When cubic Pt<sub>4</sub>SbSn<sub>3</sub>YZr<sub>3</sub> in P-43m is calculated with r²SCAN, the calculated Kane energy E<sub>P</sub> of the lowest direct interband transition is 0.00 eV.